Computed values

Ta5GeSi2 (I4/mcm) was studied in DFT (r2SCAN), where its reflectance at 450 nm equals 46 %, its reflectance at 550 nm equals 51 %, its reflectance at 633 nm equals 53 % and its reflectance at 650 nm equals 53 %.

ZnScRbCl$_{6}$ (P312, No. 149) was studied in r²SCAN+rVV10 (remark: doubtful), where its hole effective mass (harmonic mean over directions) equals 4.076 m0.

InPd$_{4}$La$_{2}$Si$_{3}$ (P$\bar{4}$m2, No. 115) was studied in DFT (r2SCAN), where its avg. Bader charge (La) equals 1.61 e, its avg. Bader charge (Pd) equals -0.93 e, its avg. Bader charge (In) equals 0.34 e and its avg. Bader charge (Si) equals 0.05 e.

Within DFT (r2SCAN), Sb$_{5}$O$_{10}$P (P2$_{1}$2$_{1}$2$_{1}$, No. 19) is found to have a main component V$_{zz}$ of the EFG tensor at P of 2.14 ×10²¹ V/m² and an EFG asymmetry parameter η at the P site of 0.49.

Within DFT (r2SCAN), Pt$_{2}$La$_{2}$O$_{7}$ (Fd$\bar{3}$m, No. 227) is found to have a stiffness coefficient c$_{11}$ of 273 GPa, a stiffness coefficient c$_{12}$ of 151 GPa and a stiffness coefficient c$_{44}$ of 92.5 GPa.

Within DFT (r2SCAN), In$_{4}$Sr$_{4}$Ba$_{3}$ (Immm, No. 71) is found to have a shear modulus G of 7.9 GPa, a Young's modulus of 21.1 GPa, a negative ratio of transverse to axial strain of 0.33, a calculated density of 4.34 g cm⁻³, a modulus of hydrostatic compression of 19.9 GPa and a universal anisotropy factor A$_{U}$ of 3.0.

Within hybrid DFT (HSE06), PdIrSe6 (P-1) is found to have a calculated smallest direct gap of 1.02 eV and a calculated band gap including spin-orbit coupling of 0.79 eV.

Within r²SCAN+rVV10, Ba$_{6}$N$_{3}$Se (P2$_{1}$/m, No. 11) is found to have a closest Ba–N contact distance of 2.49 Å and a closest Ba–Se contact distance of 3.31 Å.

Within hybrid DFT (HSE06), Co$_{2}$NbB$_{2}$ (I4/mmm, No. 139) is found to have a calculated electronic band gap of 0.0 eV.

xenon (P6$_{3}$/mmc, No. 194) was studied in G0W0+BSE, where its lowest direct exciton binding energy equals 1.557 eV, its photon energy of the first optically allowed exciton resonance equals 8.237 eV and its n at 589 nm including e–h interaction equals 1.475. In experiments on Xe (solid, Fm-3m), the exciton binding energy is 1.02 eV (depends on the exciton model applied) and the refractive index is 1.49 (40 K).

Within DFT (r2SCAN), ScTiAg4 (P4/mmm) is found to have a calculated electronic band gap of 0.0 eV.

ordered In$_{0.5}$Ga$_{0.5}$Te (I4/mcm, No. 140) (ε_[100] = -0.5%, uniaxial) was studied in DFT (r2SCAN), where its strain energy E$_{s}$ equals 0.112 meV/atom and its uniaxial stress σ (positive in tension) equals -0.146 GPa.